When intermetallic Ti3Pt2Zn2 (space group Cmmm, orthorhombic) is calculated with r2SCAN meta-GGA, the average net Bader charge per Ti atom is 1.31 e, the average net Bader charge per Pt atom is -1.54 e and the average net Bader charge per Zn atom is -0.43 e. We ran r2SCAN meta-GGA on the tin niobium sulfide SnNbS2 (space group P-6m2, hexagonal) and found that its average net Bader charge per Sn atom is 0.53 e, its average net Bader charge per Nb atom is 1.56 e and its average net Bader charge per S atom is -1.05 e. When the sodium radium palladium oxide NaRa3PdO6 (space group R-3c, rhombohedral) is calculated with r2SCAN meta-GGA, the average net Bader charge per Na atom is 0.86 e, the average net Bader charge per Ra atom is 1.59 e, the average net Bader charge per Pd atom is 1.48 e and the average net Bader charge per O atom is -1.19 e. When intermetallic La2Zn4Ga3Sn (space group P-4m2, tetragonal) is calculated with r2SCAN meta-GGA, the average net Bader charge per La atom is 1.47 e, the average net Bader charge per Zn atom is -0.26 e, the average net Bader charge per Ga atom is -0.49 e and the average net Bader charge per Sn atom is -0.40 e. When C14H12ClNO3S (space group P-1) is calculated with r2SCAN+rVV10, the average net Bader charge per C atom is 0.09 e, the average net Bader charge per H atom is 0.11 e, the average net Bader charge per O atom is -1.32 e, the average net Bader charge per N atom is -1.44 e, the average net Bader charge per S atom is 3.16 e and the average net Bader charge per Cl atom is -0.24 e. We ran r2SCAN meta-GGA on the zirconium gold carbide Zr4AuC2 (space group Cmcm, orthorhombic) and found that its average net Bader charge per Zr atom is 1.63 e, its average net Bader charge per Au atom is -2.13 e and its average net Bader charge per C atom is -2.19 e. We ran r2SCAN+rVV10 on the strontium gold antimonide Sr2Au2Sb (space group Immm, orthorhombic) and found that its average net Bader charge per Sr atom is 1.39 e, its average net Bader charge per Au atom is -1.01 e and its average net Bader charge per Sb atom is -0.76 e. We ran r2SCAN meta-GGA on the cesium potassium rhodium hydride Cs2KRhH6 (space group Fm-3m, cubic) and found that its average net Bader charge per Cs atom is 0.77 e, its average net Bader charge per K atom is 0.82 e, its average net Bader charge per Rh atom is 0.22 e and its average net Bader charge per H atom is -0.43 e. When Ba3Gd4O9 (space group R3) is calculated with r2SCAN meta-GGA, the average net Bader charge per Ba atom is 1.53 e, the average net Bader charge per Gd atom is 2.07 e and the average net Bader charge per O atom is -1.43 e. When Rb2HfI4Br2 (space group I4/mmm, tetragonal) is calculated with r2SCAN+rVV10, the average net Bader charge per Rb atom is 0.86 e, the average net Bader charge per Hf atom is 2.18 e, the average net Bader charge per I atom is -0.64 e and the average net Bader charge per Br atom is -0.67 e. When the cerium platinum phosphide CePt4P2 (space group Pnma, orthorhombic) is calculated with r2SCAN meta-GGA, the average net Bader charge per Ce atom is 1.71 e, the average net Bader charge per Pt atom is -0.43 e and the average net Bader charge per P atom is 0.00 e. We ran r2SCAN meta-GGA on intermetallic Tm6Ni2Ga (space group Immm, orthorhombic) and found that its average net Bader charge per Tm atom is 0.99 e, its average net Bader charge per Ni atom is -1.90 e and its average net Bader charge per Ga atom is -2.14 e. We ran r2SCAN meta-GGA on Mg2Pd5Zn5 (space group C2/m) and found that its average net Bader charge per Mg atom is 1.56 e, its average net Bader charge per Pd atom is -0.86 e and its average net Bader charge per Zn atom is 0.24 e. We ran r2SCAN+U on CrP3O9 (space group Cc) and found that its average net Bader charge per Cr atom is 2.05 e, its average net Bader charge per P atom is 3.91 e and its average net Bader charge per O atom is -1.53 e. We ran r2SCAN+U+rVV10 on the manganese iron bromide MnFeBr6 (space group C2/c, monoclinic) and found that its average net Bader charge per Mn atom is 1.42 e, its average net Bader charge per Fe atom is 1.47 e and its average net Bader charge per Br atom is -0.48 e. We ran r2SCAN+rVV10 on TaNb2Se4S2 (space group Cm) and found that its average net Bader charge per Ta atom is 1.89 e, its average net Bader charge per Nb atom is 1.51 e, its average net Bader charge per Se atom is -0.75 e and its average net Bader charge per S atom is -0.96 e. When P11I3 (space group Cm, monoclinic) is calculated with r2SCAN+rVV10, the average net Bader charge per P atom is 0.03 e and the average net Bader charge per I atom is -0.09 e. When NH4CH2NS2 (space group Cc) is calculated with r2SCAN+rVV10, the average net Bader charge per C atom is 0.15 e, the average net Bader charge per H atom is 0.47 e, the average net Bader charge per N atom is -1.23 e and the average net Bader charge per S atom is -0.26 e. We ran r2SCAN+rVV10 on the barium aluminum selenide Ba3Al2Se6 (space group C2/c, monoclinic) and found that its average net Bader charge per Ba atom is 1.49 e, its average net Bader charge per Al atom is 2.23 e and its average net Bader charge per Se atom is -1.49 e. When intermetallic VRuRh (space group P3m1, trigonal) is calculated with r2SCAN meta-GGA, the average net Bader charge per V atom is 1.21 e, the average net Bader charge per Ru atom is -0.53 e and the average net Bader charge per Rh atom is -0.68 e. We ran r2SCAN+U on C16H12N4O22Rb2U (space group P-1, triclinic) and found that its average net Bader charge per Rb atom is 0.92 e, its average net Bader charge per U atom is 3.10 e, its average net Bader charge per C atom is 1.20 e, its average net Bader charge per O atom is -1.22 e, its average net Bader charge per N atom is -1.28 e and its average net Bader charge per H atom is 0.65 e. We ran r2SCAN meta-GGA on Ba2Pd6SiB (space group R-3m, rhombohedral) and found that its average net Bader charge per Ba atom is 1.28 e, its average net Bader charge per Pd atom is -0.46 e, its average net Bader charge per Si atom is 0.21 e and its average net Bader charge per B atom is -0.03 e.